Compound & Symmetry & Method & Remark & K/G & Longitudinal speed of sound [km/s] & Transverse wave speed c_T [km/s] & Mean sound velocity v_m [km/s] & Debye temperature θ_D [K] & κ_ph,min [W m⁻¹ K⁻¹] \\
\hline
Ba2SbI & R-3m & r2SCAN+rVV10 & - & 1.74 & 2.95 & 1.68 & 1.87 & 156 & 0.28 \\
AuPtBa6 & P-31c & r2SCAN & metallic, and in good metals electrons carry most of the heat & 1.76 & 2.22 & 1.26 & 1.40 & 112 & 0.19 \\
Cu3PO4F3 & R3 & r2SCAN & - & 2.81 & 4.23 & 2.08 & 2.33 & 286 & 0.79 \\
Ga4AgIrSc2 & Amm2 & r2SCAN & metallic, and in good metals electrons carry most of the heat & 2.22 & 4.82 & 2.56 & 2.86 & 331 & 0.84 \\
Ag2RuV & P4/nmm & r2SCAN & metallic, and in good metals electrons carry most of the heat & 2.43 & 4.72 & 2.43 & 2.72 & 325 & 0.86 \\
Mo3C2 & R-3c & r2SCAN & metallic, and in good metals electrons carry most of the heat & 2.98 & 7.14 & 3.44 & 3.87 & 507 & 1.5 \\
Ag4SiSe4 & Cm & r2SCAN & - & 3.32 & 3.14 & 1.46 & 1.64 & 172 & 0.42 \\
SrCu5P2 & Immm & r2SCAN & metallic, and in good metals electrons carry most of the heat & 2.13 & 5.14 & 2.76 & 3.08 & 372 & 0.98 \\
Al3CuPt & P2_1/m & r2SCAN & metallic, and in good metals electrons carry most of the heat & 2.23 & 5.29 & 2.80 & 3.13 & 375 & 0.98 \\
Bi2Fe4O9 & Pbam & r2SCAN+U & - & 1.96 & 4.85 & 2.67 & 2.98 & 370 & 0.99 \\
Mo2Se3S & P-6m2 & r2SCAN+rVV10 & - & 1.44 & 3.96 & 2.38 & 2.63 & 288 & 0.66 \\
RuNb2Hf2 & I4/mmm & r2SCAN & metallic, and in good metals electrons carry most of the heat & 2.59 & 4.59 & 2.32 & 2.60 & 294 & 0.74 \\
HfCoNiGa & F-43m & r2SCAN & metallic, and in good metals electrons carry most of the heat & 2.03 & 5.07 & 2.76 & 3.08 & 383 & 1.0 \\
Au4BiSb3 & Pm-3m & r2SCAN & metallic, and in good metals electrons carry most of the heat & 4.38 & 3.14 & 1.31 & 1.49 & 154 & 0.39 \\
NbHfSb & I4/mmm & r2SCAN & metallic, and in good metals electrons carry most of the heat & 3.60 & 4.21 & 1.90 & 2.14 & 231 & 0.59 \\
VInF4 & C2/c & r2SCAN+U & - & 1.55 & 3.75 & 2.21 & 2.45 & 297 & 0.75 \\
Ca2Pd4Sn3Ge & P-4m2 & r2SCAN & metallic, and in good metals electrons carry most of the heat & 5.46 & 3.85 & 1.48 & 1.68 & 180 & 0.49 \\
Ga12PdDy4 & Im-3m & r2SCAN & metallic, and in good metals electrons carry most of the heat & 1.46 & 4.47 & 2.67 & 2.96 & 333 & 0.78 \\
HfBaAs2 & P6_3/mmc & r2SCAN+rVV10 & metallic, and in good metals electrons carry most of the heat & 1.70 & 4.15 & 2.38 & 2.65 & 266 & 0.56 \\
Al2FeZr6H10 & P-62c & r2SCAN & metallic, and in good metals electrons carry most of the heat & 1.95 & 6.27 & 3.46 & 3.86 & 522 & 1.5 \\
MgNb2Ir3Sb3 & Cc & r2SCAN & - & 2.25 & 4.94 & 2.61 & 2.92 & 320 & 0.77 \\
GaCoMg2Ba & P4/mmm & r2SCAN & metallic, and in good metals electrons carry most of the heat & 1.42 & 4.44 & 2.67 & 2.96 & 306 & 0.66 \\
CuAgLa2O2Te2 & P-4m2 & r2SCAN & - & 4.13 & 3.60 & 1.54 & 1.74 & 186 & 0.48 \\
TcRb2F6 & P-3m1 & r2SCAN & - & 1.93 & 3.41 & 1.89 & 2.10 & 247 & 0.62 \\